First-principles data

Y2LuAu5 (Amm2)
functional: GGA-PBEsol
unit-cell volume: 338.2 Å³
number of atoms in the cell: 16

AlCr2ZrC2 (No. 194)
functional: r²SCAN
volume of the unit cell: 150.1 Å³
number of atoms in the cell: 12

Ga2Sc3In2N7 (No. 107)
functional: MACE-MPA-0 (machine-learned potential)
cell volume: 324.0 Å³
number of atoms in the cell: 28

VTaO5 (No. 31)
functional: PET-OMAD-S (machine-learned potential)
unit cell volume: 180.2 Å³
number of atoms in the cell: 14